Computed values

Cs6FeZnCl10 [I-42m, #121] by PBEsol → unit cell volume (36 atoms) 1197 Å³
Y2Pd2SiTe [R3m] by LDA → unit cell volume (hexagonal axes, 18 atoms) 387.4 Å³
In2GaSbAs2 [Imm2, #44] by LDA → volume of the unit cell (Z = 2) 333.7 Å³
BaPbTi2O6 [Pmm2, #25] by r2SCAN → cell volume (10 atoms) 127.8 Å³
MgCd3O4 [I4/mmm, #139] by PBEsol → unit cell volume 196.5 Å³, number of atoms in the cell 16, volume per atom 12.28 Å³
NbRh2Zn [I4/mmm] by PET-OMat-S (machine-learned potential) → volume of the conventional unit cell (8 atoms) 119.7 Å³
SrCdYTaO6 [F-43m, #216] by SCAN+rVV10 → cell volume 552.5 Å³, number of atoms in the cell 40
BaTiO3 [P21/m] by PBEsol → volume of the conventional unit cell 174.6 Å³, number of formula units Z 2
Zr3NbBi [C2/m, #12] by PBEsol → cell volume (20 atoms) 439.7 Å³
CdAgZn2 [Fm-3m, #225] by PBEsol → conventional cell volume (Z = 4) 257.4 Å³, volume per atom 16.09 Å³
SbSeBr [Pnma, #62] by r2SCAN+rVV10 → unit cell volume (12 atoms) 346.8 Å³
InCrSe3 [Pnma] by r2SCAN+rVV10 → volume of the unit cell 518.8 Å³, number of formula units Z 4, volume per atom 25.94 Å³
ScGaO3 [P6_3cm, #185] by r2SCAN → unit-cell volume (30 atoms) 326.1 Å³
Ba2LuPO6 [Fm-3m, #225] by PBEsol+D3(BJ) → unit cell volume 492.3 Å³, number of formula units Z 4
Y3TiB8 [P6/mmm, #191] by PET-OMAD-S (machine-learned potential) → unit-cell volume (Z = 1) 131.6 Å³
Mo2Pt2Cu [I4mm, #107] by r2SCAN → unit-cell volume (10 atoms) 144.8 Å³